DFT-r2SCAN predicts that As3Mn4Ni4Sb [P-43m, no. 215] has a bulk modulus of 124 GPa.
r2SCAN+U predicts that Mn2NiO24P6V3 [R3, no. 146] has a field gradient Vzz (Ni) of 0.54 ×10²¹ V/m², a field gradient's asymmetry (Ni) of 0.00, a quadrupole coupling size (Ni) of 2.12 MHz and a highest NQR line (Ni) of 1.06 MHz.
DFT-r2SCAN gives AlV2W3 [C2/m, no. 12] an electrons per atom (filled shells, V 3d) of 3.9, a band centre from the Fermi level (filled shells, V 3d) of -1.41 eV, an electrons per atom (filled shells, W 5d) of 5.0, a band centre from the Fermi level (filled shells, W 5d) of -2.64 eV, an electrons per atom (filled shells, Al 3p) of 2.5 and a band centre from the Fermi level (filled shells, Al 3p) of -3.19 eV.
r2SCAN+D3(BJ) gives K2CdTiO4 [I-4] a calculated band gap of 3.6 eV.
r2SCAN with HSE06 band edges gives YCu5 on ZnO(0001) (remark: this method failed its lab check) an electron barrier of -0.46 eV and a hole barrier of 2.96 eV.
DFT-r2SCAN predicts that TiW3 [P4/mmm, no. 123] has a density of states within about 0.2 eV of the Fermi level of 0.890 states/eV per atom, a mean Fermi velocity of 5.001 10⁵ m/s, a shear modulus (Hill average) of 71.69 GPa, a Young's modulus (Hill average) of 196.9 GPa, an elastic constant C11 of 350.4 GPa and an elastic constant C12 of 211.2 GPa.
r2SCAN + SOC gives LaSe2 [P4/nmm] (remark: The undoped crystal's own electrons and holes change the coefficient by 10 μV/K or more up to 10²⁰ per cm³ at 300 K, up to 10²¹ at 600 K and up to 10²¹ at 900 K, and the second set's often at heavier doping and lower temperature too. Those values hang on the overlap, and on giving electrons and holes the same relaxation time. r2SCAN can close a real gap) a undoped conductivity over relaxation time (300 K) of 490 ×10¹⁸ per Ω m s, a undoped conductivity over relaxation time (600 K) of 490 ×10¹⁸ per Ω m s and a undoped conductivity over relaxation time (900 K) of 480 ×10¹⁸ per Ω m s.
r2SCAN+rVV10 gives tetragonal TiAlN2(001) [rock salt (100)] deposited on rhombohedral GeSb2Te4(0001) (remark: this method failed a lab check: work of separation) a work of separation of 0.94 J/m².
DFT-r2SCAN gives Al2CoPd2 [Cmmm, no. 65] a formation energy of -0.6 eV per atom.
DFT-r2SCAN gives Ga3In5Mg3 [P-62m, no. 189] a width of hyperbolic range of 0.00 eV and a mean interband ε2 from 800 to 2500 nm of 74.
PBEsol+DMFT gives neutral Pt on the Ni site (site 5 of 5) in Fe3Ni8Pt [P2/m, no. 10] (calculated in a cell of 24 atoms) a largest lasting moment of a d shell in the paramagnet of 2.585 μB and a largest instantaneous moment of a d shell of 2.791 μB.
HSE06 + SOC gives holes in F8Sb2Zn [C2/m, no. 12] a Seebeck coefficient at 600 K (doping 1e+18 per cm³) of 780 μV/K, a Seebeck coefficient at 600 K (doping 1e+19 per cm³) of 581 μV/K, a Seebeck coefficient at 600 K (doping 1e+20 per cm³) of 383 μV/K and a Seebeck coefficient at 600 K (doping 1e+21 per cm³) of 186 μV/K.
DFT-r2SCAN predicts that MgO12Sr4Ti3 [Im-3m, no. 229] has a mean Bader basin volume (Sr) of 15.8 Å³, a mean Bader basin volume (Mg) of 4.3 Å³, a mean Bader basin volume (Ti) of 6.6 Å³ and a mean Bader basin volume (O) of 13.0 Å³.
r2SCAN+rVV10 predicts that ClIrLa2 [R-3m, no. 166] has a nearest neighbours (La–Ir) of 2.85 Å and a nearest neighbours (La–Cl) of 3.25 Å.
r2SCAN+U predicts that MoO6Sc2 [P321, no. 150] has a formation energy of -3.0 eV per atom.
DFT-r2SCAN gives a (110) slab of AuMn [P4/mmm, no. 123] (AuMn-terminated, with AuMn beneath) a moment within spheres of topmost atoms (Mn) of 4.35 μB.
r2SCAN shifted to the HSE06 gap predicts that Ba2La2O12W2Zn [R-3, no. 148] has an onset of direct absorption at 1 per μm of 4.83 eV, a calculated onset above band gap of 0.08 eV, an onset of direct absorption at 10 per μm of 4.90 eV, a direct absorption at 589 nm of 0.00 per μm and an efficiency of an ideal solar cell 0.5 μm thick by direct absorption of 0.0 %.
DFT-r2SCAN predicts that Ca2PdSi [Amm2] has a nearest neighbours (Pd–Si) of 2.38 Å, a nearest neighbours (Ca–Si) of 2.99 Å and a nearest neighbours (Ca–Pd) of 3.01 Å.
DFT-HSE06 predicts that CuGaS2 [Pmn21, no. 31] has a calculated band gap of 0.7 eV. Experiment gives CuGaS2 (I-42d) a band gap of 2.4 eV.
DFT-r2SCAN predicts that Ag8As4Ba [I4/m, no. 87] has a mean Bader basin volume (Ba) of 29.6 Å³, a mean Bader basin volume (Ag) of 18.4 Å³ and a mean Bader basin volume (As) of 25.0 Å³.
DFT (LDA) gives MnNi4P3Y2 [P-4m2, no. 115] a calculated band gap of 0.0 eV.
r2SCAN+rVV10 gives C6H7ClN2O2 [P-1, no. 2] a nearest neighbours (H–Cl) of 2.01 Å.
r2SCAN+rVV10 shifted to the HSE06 gap predicts that Bi2Ca4S [I4/mmm, no. 139] has a refractive index at 589 nm (across c) of 3.77 and a refractive index at 589 nm (along c) of 3.86.
r2SCAN+rVV10 with HSE06 band edges predicts that TiO2(101) (I41/amd)/rhombohedral TlErS2(0001) (remark: 4f levels left out) has a valence offset (film less substrate) of -3.55 eV and a conduction offset (film less substrate) of -1.77 eV.